Calculations on cubic barium zirconium oxide [Pm-3m] with optB88-vdW yield a unit cell volume (Z = 1) of 75.50 Å³.